DFT results

NaI (Fm-3m); GGA-PBEsol; mean electron effective mass 0.26 m_e
ordered W0.75Mo0.25Te2 (Pmm2); GGA-PBE (remark: doubtful); mean electron effective mass 0.41 m_e
BeGeN2 (Cmmm); r²SCAN; mean electron effective mass 0.32 m_e
B3 AlAs, uniaxial [110] strain of -1.2%; AM05 (remark: doubtful); mean electron effective mass 0.32 m_e; vs lab value: unstrained AlAs (zinc blende, F-43m): electron mass = 0.71 m_e (density-of-states)
B2NP (P-4m2), -0.5% (001) biaxial strain; GFN1-xTB (tight binding); mean electron effective mass 0.96 m_e
Na6SiWO8 (P2), (100) in-plane biaxial strain of +1%, no out-of-plane cell relaxation; GGA-PBEsol (remark: doubtful); mean electron effective mass 3.67 m_e
TiSiC2 (P-4m2), +1% (110) biaxial strain; BLYP; mean electron effective mass 0.53 m_e
wurtzite AlN; GGA-PBE; mean electron effective mass 0.29 m_e
Rb2CsCl3 (P-3m1); GGA-PBEsol; mean electron effective mass 0.35 m_e
BiSbSeTe2, 2D sheet; r²SCAN; mean electron effective mass 0.11 m_e
CaTl4O3 (R-3m); r²SCAN; mean electron effective mass 0.29 m_e
cubic BP, -2.4% (001) biaxial strain; DFT-LDA; mean electron effective mass 0.31 m_e; vs lab value: unstrained BP (zincblende, F-43m): electron mass = 0.67 m_e (300 K)
Ba2PI (R-3m); r2SCAN+rVV10; mean electron effective mass 0.47 m_e
La2O2Se (P-3m1), uniaxial [0001] strain of +1.5%; GGA-PBEsol (remark: doubtful); mean electron effective mass 0.84 m_e
B3P2Sb (I-4m2); GGA-PBE (remark: doubtful); mean electron effective mass 0.34 m_e
SnCrKS4 (Pm); r2SCAN+rVV10; mean electron effective mass 0.67 m_e